We ran revPBE+D3 on In1 Sb1 and found that its volume of the conventional unit cell is 277.1 Å³, its number of formula units Z is 4 and its volume per atom is 34.64 Å³. We ran PBE on rock-salt YSb (Fm-3m) and found that its volume of the conventional unit cell (8 atoms) is 237.6 Å³. We ran r2SCAN+rVV10 on Pd1 S1 Se1 (No. 19) and found that its volume of the conventional unit cell (12 atoms) is 246.7 Å³. When Al2 As1 P1 (No. 164) is calculated with PET-OMat-S (machine-learned potential), the volume of the conventional unit cell is 279.5 Å³ and the number of formula units Z is 4. We ran r2SCAN+rVV10 on Cu2 Si1 Te3 (No. 9) and found that its volume of the conventional unit cell is 614.4 Å³ and its number of formula units Z is 4. We ran PET-OMAD-S (machine-learned potential) on ScLiSe2 (R3m) and found that its volume of the conventional unit cell (hexagonal axes) is 265.1 Å³, its number of formula units Z is 3 and its volume per atom is 22.09 Å³. When S1 Se1 V1 (No. 166) is calculated with r2SCAN+rVV10, the volume of the conventional unit cell (hexagonal axes, 18 atoms) is 346.9 Å³ and the volume per atom is 19.27 Å³. When C3 Hf5 In2 (No. 166) is calculated with r2SCAN, the volume of the conventional unit cell (hexagonal axes, 30 atoms) is 497.1 Å³. We ran PET-OMat-S (machine-learned potential) on Br2 I1 Rb1 (No. 166) and found that its volume of the conventional unit cell (hexagonal axes, 12 atoms) is 684.2 Å³. When Rb2In4Se7 (P31c) is calculated with r2SCAN+rVV10, the volume of the conventional unit cell (Z = 2) is 876.2 Å³. When CuRhAl12 (R-3) is calculated with PBEsol, the volume of the conventional unit cell (hexagonal axes, 42 atoms) is 642.8 Å³. When Co1 Fe2 Mn2 (No. 160) is calculated with r2SCAN, the volume of the conventional unit cell (hexagonal axes, 15 atoms) is 151.8 Å³.